| Formula | Space group | Theory | Result |
|---|---|---|---|
| PdCuZn₃ | Pnma | DFT-r2SCAN | DOS(EF) 0.26 per eV per atom |
| Au5GaSn | P4/mmm | DFT-r2SCAN | plasma energy ħω_p 7.01 eV; vF,rms 10.3 ×10⁵ m/s; ρλ 10.7 ×10⁻¹⁶ Ω m²; minimum plasma frequency 6.81 eV; plasma frequency along the direction where it is highest 7.12 eV; ρλ along the most favorable axis 10.5 ×10⁻¹⁶ Ω m² |